- Y2GaS (Cmcm): DFT (r2SCAN) net magnetic moment 0.00 μB per formula unit
- InSbSe2 (R-3m): r²SCAN+rVV10 net magnetic moment 0.00 μB per formula unit
- BiInSi2Te6 (R3): r²SCAN+rVV10 net magnetic moment 0.00 μB per formula unit
- LiScHf2N4 (I-4m2): DFT (r2SCAN) net magnetic moment 0.00 μB per formula unit